{"formula": "scandium nickel arsenide Sc2NiAs2", "sg": "P6_3/mmc", "xc": "r2SCAN meta-GGA", "energy above the ground-state hull [meV per atom]": 34, "E_coh [eV per atom]": 4.95, "density of states at the Fermi level [per eV per atom]": 0.25, "γ_band [mJ/(mol K²)]": 2.90, "volumetric mass density [g/cc]": 5.58}
{"formula": "copper gallium selenide Cu5GaSe6", "sg": "Fmm2", "xc": "r2SCAN meta-GGA", "energy above the ground-state hull [meV per atom]": 3, "E_coh [eV per atom]": 3.45, "density of states at the Fermi level [per eV per atom]": 0.69, "γ_band [mJ/(mol K²)]": 19.7, "volumetric mass density [g/cc]": 5.76}
{"formula": "Cu3Au-type VIr3", "xc": "r2SCAN meta-GGA", "vibrational contribution to the entropy at 50 K [J/(mol K)]": 9.6, "vibrational contribution to the entropy at 100 K [J/(mol K)]": 41.2, "vibrational contribution to the entropy at 200 K [J/(mol K)]": 95.6, "vibrational contribution to the entropy at 298 K [J/(mol K)]": 132.4, "vibrational contribution to the entropy at 600 K [J/(mol K)]": 200.4, "vibrational contribution to the entropy at 1000 K [J/(mol K)]": 250.8}
{"formula": "silver magnesium iridium fluoride AgMgIrF6", "sg": "P-31c", "xc": "r2SCAN meta-GGA", "vibrational contribution to the entropy at 50 K [J/(mol K)]": 29.7, "vibrational contribution to the entropy at 100 K [J/(mol K)]": 77.4, "vibrational contribution to the entropy at 200 K [J/(mol K)]": 165.6, "vibrational contribution to the entropy at 298 K [J/(mol K)]": 234.9, "vibrational contribution to the entropy at 600 K [J/(mol K)]": 377.1, "vibrational contribution to the entropy at 1000 K [J/(mol K)]": 487.8}
{"formula": "12R-Cs2NaFeF6", "xc": "r²SCAN+U", "vibrational contribution to the entropy at 50 K [J/(mol K)]": 42, "vibrational contribution to the entropy at 100 K [J/(mol K)]": 112, "vibrational contribution to the entropy at 200 K [J/(mol K)]": 230, "vibrational contribution to the entropy at 298 K [J/(mol K)]": 314, "vibrational contribution to the entropy at 600 K [J/(mol K)]": 478, "vibrational contribution to the entropy at 1000 K [J/(mol K)]": 603}
{"formula": "Ti3Ta2Al3", "sg": "Immm", "xc": "r2SCAN meta-GGA", "energy above the ground-state hull [meV per atom]": 57, "E_coh [eV per atom]": 5.41, "density of states at the Fermi level [per eV per atom]": 0.70, "γ_band [mJ/(mol K²)]": 13.12, "volumetric mass density [g/cc]": 7.31, "ΔEf with SOC [eV per atom]": -0.316}
{"formula": "amorphous Ta44Zr33Al23 oxide", "xc": "r²SCAN+rVV10", "remark": "a learned potential made the glass", "vibrational entropy at 300 K [k_B per atom]": 2.21, "zero point energy EZP [meV per atom]": 74.6}
{"formula": "δ-Al3Ni2", "sg": "P-3m1", "case": "-1% uniaxial strain along [11-20]", "xc": "PBEsol+DMFT", "electronic specific heat coefficient Cel/T [mJ/(mol K²)]": 3.335}
{"formula": "AuAsO4", "sg": "C2/c", "xc": "r2SCAN meta-GGA", "constant-volume heat capacity at 50 K [J/(mol K)]": 22.8, "constant-volume heat capacity at 100 K [J/(mol K)]": 49.2, "constant-volume heat capacity at 200 K [J/(mol K)]": 84.6, "constant-volume heat capacity at 298 K [J/(mol K)]": 106.8, "constant-volume heat capacity at 600 K [J/(mol K)]": 135.0, "constant-volume heat capacity at 1000 K [J/(mol K)]": 144.0}
{"formula": "barium silver antimonide BaAgSb", "sg": "P6_3/mmc", "xc": "r²SCAN+rVV10", "vibrational contribution to the entropy at 50 K [J/(mol K)]": 27.3, "vibrational contribution to the entropy at 100 K [J/(mol K)]": 65.7, "vibrational contribution to the entropy at 200 K [J/(mol K)]": 113.1, "vibrational contribution to the entropy at 298 K [J/(mol K)]": 142.2, "vibrational contribution to the entropy at 600 K [J/(mol K)]": 194.1, "vibrational contribution to the entropy at 1000 K [J/(mol K)]": 232.2}
{"formula": "AlB2-type ScB2", "xc": "r²SCAN, harmonic", "r2SCAN vibrational entropy at 298 K [J/(mol K)]": 33.3, "highest Γ-point phonon frequency without LO-TO splitting (r2SCAN) [cm-1]": 760, "r2SCAN most negative phonon frequency (0 if no imaginary modes) [cm-1]": 0, "lowest Γ-point optical phonon frequency (r2SCAN, negative if imaginary) [cm-1]": 419, "centre of gravity of the r²SCAN vibrational density of states [cm-1]": 488, "zero-point energy (r2SCAN) [meV per atom]": 90.8}
{"formula": "a-B2O3-Na2O-SiO2-ZnO (molar ratio 46.8:14.5:29:9.7)", "xc": "r²SCAN+rVV10", "remark": "a learned potential made the glass", "vibrational entropy at 300 K [k_B per atom]": 1.84, "zero point energy EZP [meV per atom]": 111}